DFT results

the Ca-Mg-Ag-Sn compound CaMgAgSn2 (I-4m2, #119) was studied in r²SCAN, where its mean interband ε2 from 800 to 2500 nm equals 10.